- BaCd7I40Rb24 (space group I-4m2): HSEsol mean atomic volume 44.2 Å3/atom
- Ca2Cr2O5 (space group Ima2): r2SCAN+U effective mass of holes in the a direction 1.2 m0, c-axis hole effective mass 4.1 m0, hole mass along the b-axis 5.1 m0
- cryolite-type F6FeNa3, point defect Mn_Fe, 1 in 4: DFT (PBEsol) net μ_spin per cell 19 Bohr magnetons, maximum local spin moment 4.036 Bohr magnetons
- Mo3Ta2 (space group Fmmm): r2SCAN+SOC near-Fermi-level density of states (DOS, window half-width ≈ 0.2 eV) 0.558 states/eV per atom
- ZrGeO4 (space group P4/nbm), +2% biaxial strain in the (001) plane, other dimensions held: G0W0+BSE electron–hole binding energy of the lowest direct excitonic state 0.645 eV, E_X (lowest bright state) 4.622 eV, 589 nm refractive index with excitonic contributions included 2.247
- Au3Cr (space group Pm-3m): HSE03 (remark: not the ground state) mean atomic volume 17.4 Å3/atom
- Li6N4Os (space group P42/nmc): PBEsol+DMFT at 600 K magnetic-ion PDOS normalized to the total DOS at the poorer DMFT gap edge (0 when the gap is absent or determined by a wide band) 0.00 %
- CuGeHf2 (space group P21/m): r2SCAN meta-GGA E_form -0.51 eV/atom
- Hf4RhIr2 (space group R-3m): r2SCAN meta-GGA calculated energy gap including spin-orbit interaction 0.00 eV
- ThSiO4 (space group I41/amd): HSE06 hybrid DFT calculated smallest valence-to-conduction band separation at the same k-point 7.09 eV, density 6.69 g cm⁻³, energy relative to competing phases -16 meV per atom; vs expt.: density = 6.669 g/cm³ (thorite, 298 K)
- ScVB3 (space group Cmcm): r2SCAN meta-GGA G-modulus 207 GPa, elastic modulus 477 GPa, Poisson coefficient 0.15, density 4.46 g cm⁻³, inverse volume compressibility 226 GPa, elastic anisotropy index Aᵁ 0.12
- MnZn3Te4 (space group P-42m): PET-OMat-S+D3(BJ) (machine-learned potential) single-crystal elastic constant C44 23.69 GPa, ν (Hill average) 0.353, polycrystalline longitudinal elastic wave velocity v_l 3.610 km s⁻¹, transverse elastic wave velocity in the polycrystal 1.722 km s⁻¹, Θ_D (elastic) 188.4 K
- Zn4GaSn (space group F-43m): r2SCAN meta-GGA 3d-projected local density of states at the Fermi level per eV per zinc atom 0.010, 4s-projected local density of states at the Fermi level per eV per gallium atom 0.098, 4p-projected local density of states at the Fermi level per eV per gallium atom 0.38, 5s-projected local density of states at the Fermi level per eV per tin atom 0.080, 5p-projected local density of states at the Fermi level per eV per tin atom 0.35
- F4K2O2W (space group C2/m): DFT (PBEsol) average electronic part of the relative permittivity 2.623, orientationally averaged refractive index in the long-wavelength limit 1.619, lowest zone-center optical phonon frequency (negative if imaginary) 16.07 cm-1
- PtTa2 (space group I4/mcm): r2SCAN meta-GGA E_form -0.47 eV/atom
- SnY (space group Cmcm): r2SCAN meta-GGA absorption cross section per particle volume (C_abs/V) for a small sphere immersed in water, 400 to 700 nm 13 μm²/μm³, absorption cross section per particle volume (C_abs/V) for a small sphere immersed in water, 700 to 1350 nm 7.5 μm²/μm³
- Cu2NiW (space group P4mm): r2SCAN+rVV10 calculated energy gap 0.00 eV
- Eu2GeSe4 (space group P21): r2SCAN+rVV10 convex hull distance ΔE_hull 23 meV per atom, cohesive energy of the solid 4.27 eV/atom, density 6.03 g cm⁻³; vs expt.: density = 5.86 g/cm³ (α, monoclinic, 296 K, calculated from X-ray cell)
- Pna21 ZnGeN2(100)/P63mc GaN(10-10) heterojunction: r2SCAN+rVV10 with dielectric-dependent hybrid r2SCAN band edges (remark: this method missed its lab check) CBO (ZnGeN2 − GaN) -0.01 eV
- Be3HgS4 (space group P-43m): PET-OMAD-S (machine-learned potential) isotropic average of the lattice thermal conductivity tensor at 300 K 10.36 W/m·K, directionally averaged lattice thermal conductivity at 300 K without isotope scattering 10.53 W/m·K
- Rb2PbGeCl6 (space group P1): r2SCAN+rVV10 convex hull distance ΔE_hull 50 meV per atom, cohesive energy of the solid 3.31 eV/atom, density 3.60 g cm⁻³, heat of formation with spin-orbit effects included -1.611 eV/atom
- Y4Ni2Ag5 (space group P2/m): r2SCAN meta-GGA per-atom electron population of the occupied Y(4d) states 2.2, mean energy of the filled yttrium 4d states measured from the Fermi level -2.21 eV, per-atom electron population of the occupied Ni(3d) states 8.9, mean energy of the filled nickel 3d states measured from the Fermi level -1.95 eV, per-atom electron population of the occupied Ag(4d) states 9.8, mean energy of the filled silver 4d states measured from the Fermi level -5.17 eV
- As3Cu2PY2Zn2 (space group Cm), -2% biaxial strain in the (001) plane: DFT (PBEsol) lowest zone-center optical phonon frequency (negative if imaginary) 66.85 cm-1
- Ca5Ga2Sb6 (space group Pbam), (100) surface, outermost layer Ca (out of CaGa), subsurface Ga (out of CaGa) and Sb, from the bulk band edges: HSE06 hybrid DFT conduction band minimum below the vacuum level 2.19 eV
- InNb3Sn (space group P21/m): r2SCAN meta-GGA per-atom electron population of the occupied Nb(4d) states 4.3, mean energy of the filled niobium 4d states measured from the Fermi level -2.02 eV, per-atom electron population of the occupied In(5s) states 1.0, mean energy of the filled indium 5s states measured from the Fermi level -6.38 eV, per-atom electron population of the occupied In(5p) states 2.2, mean energy of the filled indium 5p states measured from the Fermi level -3.14 eV
- AsSc4SeTe2 (space group I4/mmm): DFT (PBEsol) E_form -1.32 eV/atom
- Bi2K3PrSe6 (space group C2/m): r2SCAN+rVV10 electron effective mass 0.62 m0
- AsBrTe (space group P63mc): TASK reciprocal of the direction-averaged inverse hole effective mass 0.736 m0
- Co5Ti7Zr (space group Imm2): r2SCAN meta-GGA average net Bader charge per Zr atom 1.01 e, average net Bader charge per Ti atom 0.84 e, average net Bader charge per Co atom -1.38 e
- Al5InSb6 (space group Pm), +1% biaxial strain in the (001) plane, other dimensions held: HSE06@PBE calculated minimum direct band gap 1.661 eV
- Ni7ZnP2 (space group I4/mmm): r2SCAN meta-GGA plasma energy ħω_p 4.08 eV, v_F,rms 3.88 ×10⁵ m/s, product of resistivity and mean free path 12.8 ×10⁻¹⁶ Ω m², lowest Drude plasma frequency 3.90 eV, largest principal value of ω_p 4.42 eV, ρλ along the most favorable axis 11.1 ×10⁻¹⁶ Ω m²
- In3NiSr (space group I4mm): r2SCAN meta-GGA mean atomic volume 24.4 Å3/atom